Computed values

Sc2TeY (space group Cmcm, no. 63) by r2SCAN+rVV10 => conventional cell volume 405.6 Å³, number of formula units Z 4
Li2Al (space group Cmmm) by vdW-DF-C09 => unit cell volume (12 atoms) 198.7 Å³, volume per atom 16.55 Å³